DFT results

MgCdW2O6 in R3; PET-MAD-S 1.6 (machine-learned potential); volume of the conventional unit cell (hexagonal axes): 337.7 Å³; number of atoms in the cell: 30; volume per atom: 11.26 Å³
Hf<sub>3</sub>VS<sub>2</sub>Se<sub>6</sub> in Cm; r²SCAN+D3(BJ); volume of the conventional unit cell: 560.8 Å³; number of formula units Z: 2
GaAl3As3Bi in R3m; DFT (r2SCAN); volume of the conventional unit cell (hexagonal axes, 24 atoms): 598.7 Å³; volume per atom: 24.95 Å³
Mg<sub>2</sub>GeSe<sub>4</sub> in I-42m; PET-OMat-S (machine-learned potential); unit cell volume (14 atoms): 397.9 Å³
Li<sub>3</sub>B<sub>3</sub>As<sub>2</sub>O<sub>9</sub> in P2<sub>1</sub>/c; r²SCANh; unit cell volume (68 atoms): 731.0 Å³; volume per atom: 10.75 Å³
HfZr2GeO8 in Cm; DFT (PBE); unit cell volume (24 atoms): 326.1 Å³
MgSc2In3 in P2/m; hybrid DFT (HSE06); unit-cell volume: 134.0 Å³; number of atoms in the cell: 6
TiNbSiGe in Pmm2; DFT (r2SCAN); unit-cell volume (4 atoms): 63.27 Å³
Rb2CuInBr6 in R3; r²SCAN+rVV10; volume of the unit cell (hexagonal axes, Z = 3): 939.6 Å³; volume per atom: 31.32 Å³
ThCr2Si2-type RbCo2Se2 in I4/mmm; DFT (r2SCAN); cell volume V: 219.0 Å³; number of formula units Z: 2; volume per atom: 21.90 Å³
Ga2Al3O8 in C2/m; DFT (r2SCAN); unit cell volume: 252.6 Å³; number of atoms in the cell: 26; volume per atom: 9.717 Å³
SnSi<sub>2</sub>C<sub>3</sub> in Cm; DFT (PBE); cell volume V (Z = 4): 296.3 Å³
BaFeF<sub>4</sub> in Cmc2<sub>1</sub>; DFT (r2SCAN); volume of the unit cell (24 atoms): 362.9 Å³
Mg<sub>2</sub>Sc<sub>3</sub>Ag in P4/mmm; MS0; conventional cell volume: 132.2 Å³; number of formula units Z: 1
ZnWO<sub>4</sub> in C2; hybrid DFT (HSE06); unit cell volume (Z = 8): 563.4 Å³
TaMoC<sub>2</sub> in R-3m; DFT (r2SCAN); cell volume (hexagonal axes, 12 atoms): 128.9 Å³
rhombohedral Bi in R-3m; MACE-MPA-0 (machine-learned potential); unit cell volume (hexagonal axes, 6 atoms): 221.8 Å³
Pt<sub>3</sub>B<sub>12</sub>S<sub>8</sub> in R-3m; DFT (r2SCAN); unit cell volume (hexagonal axes): 908.0 Å³; number of atoms in the cell: 69; volume per atom: 13.16 Å³
ordered HgS<sub>0.25</sub>Se<sub>0.25</sub>Te<sub>0.5</sub> in P-42m; DFT (r2SCAN); unit cell volume: 253.1 Å³; number of atoms in the cell: 8
CsAuTeSe<sub>2</sub> in C2/c; PBEsol+D3(BJ); volume of the unit cell (Z = 4): 585.7 Å³
Pt in Fm-3m; rVV10; conventional cell volume (4 atoms): 65.11 Å³; volume per atom: 16.28 Å³
Cu5Ga in R32; DFT (r2SCAN); volume of the unit cell (hexagonal axes): 214.0 Å³; number of formula units Z: 3
CuGaGe in F-43m; DFT (r2SCAN); unit cell volume (12 atoms): 195.5 Å³
ScHfAu4 in P4/mmm; DFT (r2SCAN); unit-cell volume (Z = 1): 109.9 Å³